First-principles data

Compound, Space group, Theory, Result
Mo8Y7SrF48, No. 148, r2SCAN meta-GGA, "volume of the conventional unit cell (hexagonal axes, 192 atoms) 3502 Å³"
AlTaF5, No. 71, DFT-LDA, unit cell volume 174.6 Å³; number of atoms in the cell 14; volume per atom 12.47 Å³
InTlBr3, No. 146, PET-OMAD-S (machine-learned potential), unit cell volume (hexagonal axes) 1060 Å³; number of formula units Z 6; volume per atom 35.33 Å³
RuMoCN, P-6m2, GGA-PBEsol, unit-cell volume 78.95 Å³; number of formula units Z 2; volume per atom 9.868 Å³
SnV2O5, Cc, r2SCAN+U+rVV10, conventional cell volume 355.8 Å³; number of atoms in the cell 32
Bi8S3, R-3m, r2SCAN+rVV10, conventional cell volume (hexagonal axes) 1016 Å³; number of atoms in the cell 33
Zn4Li3AsS8, No. 81, r2SCAN meta-GGA, conventional cell volume 318.2 Å³; number of atoms in the cell 16
BiZnSr2As, No. 36, r2SCAN+rVV10, volume of the unit cell 610.6 Å³; number of formula units Z 4
PdPbBi2, Cmce, r2SCAN meta-GGA, unit cell volume 855.0 Å³; number of formula units Z 8
HgZnCd3SeTe4, No. 21, r2SCAN meta-GGA, unit cell volume (40 atoms) 1303 Å³
CeNI, No. 129, LDA+SOC, conventional cell volume 137.7 Å³; number of atoms in the cell 6
SrKP, No. 62, r2SCAN+rVV10, unit cell volume 376.2 Å³; number of atoms in the cell 12